First-principles data

According to r2SCAN, Y3GeC (Pnma, #62) has a magnetic moment per atom of 0.2 μB/atom.

At the r2SCAN+rVV10 with HSE06 band edges level, orthorhombic Rb2PtS2(011) covered by cubic PbF2(111) shows a ΔEv (film relative to the substrate) of -3.02 eV and a ΔEc (film relative to the substrate) of -0.00290 eV.